Task: estimate the r2SCAN+U, harmonic result for α-silver metavanadate (AgVO3).
Answer: ω_upper/ω_lower of the lowest-lying phonon gap (r2SCAN+U, 1 if none) 1.23, zero-point energy (r2SCAN+U) 62.9 meV atom⁻¹ and vibrational entropy at 298 K (r2SCAN+U) 135.0 J/(mol K)

Task: estimate the harmonic phonons (r2SCAN+U, with PBEsol+U's Born charges) result for Cr3O4 (chromium(II,III) oxide) in I41/amd, no. 141.
Answer: ω_upper/ω_lower of the lowest-lying phonon gap (r2SCAN+U, 1 if none) 1, zero-point energy (r2SCAN+U) 72.3 meV atom⁻¹, vibrational entropy at 298 K (r2SCAN+U) 112.0 J/(mol K) and vibrational heat capacity Cv at 298 K from r2SCAN+U harmonic phonons 128.8 J/(mol K)

Q: What does r2SCAN+U, harmonic give for ZnV2O6 in Pbcn?
A: The ω_upper/ω_lower of the lowest-lying phonon gap (r2SCAN+U, 1 if none) is 1, the zero-point energy (r2SCAN+U) is 74.5 meV atom⁻¹ and the vibrational entropy at 298 K (r2SCAN+U) is 152.1 J/(mol K).

Task: estimate the harmonic phonons (r2SCAN+U, with PBEsol+U's Born charges) result for LaNiB3O7 in Cmme, no. 67.
Answer: ω_upper/ω_lower of the lowest-lying phonon gap (r2SCAN+U, 1 if none) 1, zero-point energy (r2SCAN+U) 105.2 meV atom⁻¹, vibrational entropy at 298 K (r2SCAN+U) 143 J/(mol K) and vibrational heat capacity Cv at 298 K from r2SCAN+U harmonic phonons 173 J/(mol K)